[r²SCAN+D3(BJ)] Ga2TeSe [P-6m2], +1.2% uniaxial strain along [11-20]: elastic strain energy = 0.987 meV/atom, stress along the uniaxial loading direction (positive for tension) = 0.960 GPa
[r²SCAN+rVV10] MgHgZn2Te4 [I-42m]: magnetic moment = 0.00 Bohr magnetons per atom